First-principles data

Within rev-vdW-DF2, SnSeTe in P6$_{3}$mc, no. 186 is found to have a cell volume of 177.1 Å³ and a number of formula units Z of 2.
PdCu$_{2}$Au$_{4}$ in P4/mmm, no. 123 was studied in SevenNet-l3i5 (machine-learned potential), where its cell volume equals 120.1 Å³ and its number of formula units Z equals 1.
MoRu$_{2}$Ni in Imm2, no. 44 was studied in DFT (r2SCAN), where its cell volume equals 106.4 Å³ and its number of formula units Z equals 2.
HfNb4GeB2 in I4/mcm was studied in DFT (r2SCAN), where its cell volume equals 471.4 Å³ and its number of atoms in the cell equals 32.
B1 indium antimonide was studied in DFT (PBEsol), where its cell volume equals 219.7 Å³, its number of formula units Z equals 4 and its volume per atom equals 27.46 Å³.
Within DFT (r2SCAN), Na$_{2}$Pb$_{2}$S$_{3}$ in C2/m, no. 12 is found to have a cell volume (14 atoms) of 402.2 Å³ and a volume per atom of 28.73 Å³.
Within r²SCAN+U, KCoMn$_{2}$O$_{6}$ in P$\bar{1}$, no. 2 is found to have a cell volume of 450.8 Å³, a number of atoms in the cell of 40 and a volume per atom of 11.27 Å³.
La$_{3}$CuO$_{5}$ in P$\bar{1}$, no. 2 was studied in DFT (r2SCAN), where its cell volume (Z = 4) equals 606.6 Å³.
Within r²SCAN+rVV10, ThAlB in P6$_{3}$/mmc, no. 194 is found to have a cell volume of 109.1 Å³ and a number of atoms in the cell of 6.
Within EAM (force field), W$_{4}$Ag in I4/mmm, no. 139 (remark: doubtful: it relaxed to a cell whose proportions differ from the given one's by over 8%) is found to have a cell volume (10 atoms) of 163.9 Å³ and a volume per atom of 16.39 Å³.
LuMg3 in Pm-3m was studied in DFT (PBE), where its cell volume equals 98.22 Å³ and its number of atoms in the cell equals 4.
NaBaAgSiO$_{4}$ in P$\bar{4}$2$_{1}$m, no. 113 was studied in DFT (r2SCAN), where its cell volume equals 229.9 Å³, its number of atoms in the cell equals 16 and its volume per atom equals 14.37 Å³.